Q: What does DFT-HSE06 give for C$_\text{i}$-As$_\text{Si}$ in 4H-silicon carbide?
A: The net magnetic moment of the defect with charge +3 is 0 μB, the net magnetic moment of the defect with charge +2 is 1 μB, the net magnetic moment of the defect with charge 0 is 1 μB and the net magnetic moment of the defect with charge -1 is 0 μB.

Q: What does r²SCAN+U give for Ba$_2$YCr$_2$F$_{11}$ (P3$_2$, no. 145)?
A: The effective mass of electrons is 25.00 m₀.